Computed values

r²SCAN predicts that the (100) surface of Sr3CaIr2O9 (P21/c) (ending in half a plane of Ca over O and Sr) has an electron work function of 1.99 eV. r²SCAN predicts that a (001)-oriented surface of VRh2Zn intermetallic (Pmmm) (a half-occupied layer of Zn termination above Rh) has an electron work function of 4.22 eV.